Formula; Space group; Functional; Remark; Result
Y3NiAg2; P4/mmm; PBEsol; -; formation enthalpy -0.34 eV/atom
InCr(BO3)2; R-3; r2SCAN+U; -; "O-site V_zz -8.17 ×10²¹ V/m²; O quadrupolar asymmetry parameter η_Q 0.27; magnitude of C_Q(O) 5.06 MHz; highest-frequency O NQR line 1.50 MHz"
Pb2TiO4; P42/mbc; r2SCANh; without LO-TO splitting; top zone-centre optical mode 670 cm^-1
Ba2Bi; P4/nmm; HSE06; -; calculated band gap 0.38 eV